Computed values

With r2SCANh, we obtain for TiTeO4 in Pnna, orthorhombic an energy of formation of -2.14 eV/atom.

Calculations on Ga4InAlAg2La2 in Pmm2, orthorhombic with r2SCAN+rVV10+SOC yield an energy of formation of -0.53 eV/atom.

With DFT (r2SCAN), we obtain for In4AsS3 in I4/mmm an energy of formation of -0.51 eV/atom.

Calculations on HgMnS4C4N4 in I-4, tetragonal with DFT (r2SCAN) yield an energy of formation of 0.05 eV/atom.